Simulation summary

[r2SCAN+rVV10] Sc10Ge3Sb3 (P-62m): volume of the unit cell = 340.6 Å³, number of formula units Z = 1, volume per atom = 21.29 Å³
[DFT-r2SCAN] orthorhombic molybdenum digermanide: volume of the unit cell = 188.5 Å³, number of formula units Z = 4
[DFT-PBEsol] Cd2Zn2S3Te (R3m): volume of the unit cell (hexagonal axes) = 572.9 Å³, number of atoms in the cell = 24
[DFT-PBEsol] TaNbAsP (Cm): volume of the unit cell = 260.8 Å³, number of formula units Z = 4, volume per atom = 16.30 Å³
[vdW-DF3-opt2] TmPt3 (Pm-3m): volume of the unit cell = 66.88 Å³, number of atoms in the cell = 4
[PET-OMAD-S (machine-learned potential)] lanthanum digermanide (P6/mmm): volume of the unit cell (Z = 1) = 70.10 Å³
[DFT-r2SCAN] CuHg2BSe2S2 (P1): volume of the unit cell = 166.5 Å³, number of atoms in the cell = 8
[DFT-r2SCAN] Nb2MoRu4Ag (P4/mmm): volume of the unit cell = 122.7 Å³, number of formula units Z = 1
[DFT-r2SCAN] Sc5Ir2Bi (I4/mcm): volume of the unit cell = 689.9 Å³, number of formula units Z = 4, volume per atom = 21.56 Å³
[DFT-r2SCAN] Ag3GeF8 (C222): volume of the unit cell = 403.0 Å³, number of atoms in the cell = 24
[DFT-r2SCAN] NaPd3Hg5 (Aem2): volume of the unit cell (Z = 4) = 775.4 Å³
[r2SCAN+rVV10] In4Al2S9 (Cmc21): volume of the unit cell (60 atoms) = 1365 Å³, volume per atom = 22.75 Å³
[rVV10] Zr2S2SeTe (Cm) (remark: doubtful: it relaxed to a cell whose proportions differ from the given one's by over 8%): volume of the unit cell = 310.3 Å³, number of formula units Z = 2
[r2SCAN+rVV10] strontium subnitride (R-3m): volume of the unit cell (hexagonal axes, 9 atoms) = 264.0 Å³
[DFT-r2SCAN] GeSiO4 (Cmmm): volume of the unit cell = 102.3 Å³, number of formula units Z = 2
[DFT-HSE06] Pb2Cd6Se7S (Cm): volume of the unit cell (32 atoms) = 789.9 Å³
[DFT-PBEsol] In3PAsSb (Cm): volume of the unit cell (12 atoms) = 347.8 Å³
[DFT-r2SCAN] Ru11Ni (Pmm2): volume of the unit cell = 159.5 Å³, number of atoms in the cell = 12, volume per atom = 13.29 Å³
[DFT-r2SCAN] potassium sodium hexafluorosilicate (Pnma): volume of the unit cell = 484.2 Å³, number of atoms in the cell = 36, volume per atom = 13.45 Å³
[DFT (LDA)] KLiS (F-43m): volume of the unit cell = 290.5 Å³, number of atoms in the cell = 12, volume per atom = 24.21 Å³
[DFT-r2SCAN] AuCu2Al (P21/m): volume of the unit cell (Z = 2) = 110.4 Å³, volume per atom = 13.79 Å³
[DFT-HSE06] KTlCl4 (I41/a): volume of the unit cell (Z = 4) = 773.4 Å³
[PBE+U] Na2Ni2Si2O7 (Ama2): volume of the unit cell = 664.0 Å³, number of formula units Z = 4
[AM05] Ba2Ge3Si (P-6m2): volume of the unit cell = 163.0 Å³, number of atoms in the cell = 6, volume per atom = 27.17 Å³
[DFT-r2SCAN] Lu3MgAs3Te (I-43m): volume of the unit cell (Z = 8) = 1523 Å³
[DFT-r2SCAN] ThPb (Cmcm): volume of the unit cell (Z = 4) = 255.7 Å³, volume per atom = 31.96 Å³
[DFT-r2SCAN] Ti6PdAs (Pm-3): volume of the unit cell = 127.2 Å³, number of atoms in the cell = 8
[PET-OMat-S (machine-learned potential)] In4Bi3Sb (P-43m): volume of the unit cell = 315.1 Å³, number of formula units Z = 1
[r2SCAN+U] Mn2OF2 (Cc): volume of the unit cell (20 atoms) = 252.4 Å³
[r2SCAN+rVV10] YSc2AlN4 (Pmm2): volume of the unit cell (8 atoms) = 92.68 Å³, volume per atom = 11.59 Å³
[DFT-r2SCAN] Li2SrOBr2 (Cmc21): volume of the unit cell = 550.6 Å³, number of formula units Z = 4
[DFT-PBEsol] chromium monotelluride (Fm-3m): volume of the unit cell (8 atoms) = 178.0 Å³